Computed values

Mg2BeCd3Se6 (P3m1, no. 156) was studied in PET-MAD-S 1.6 (machine-learned potential), where its atomic volume equals 26.1 Å³/atom.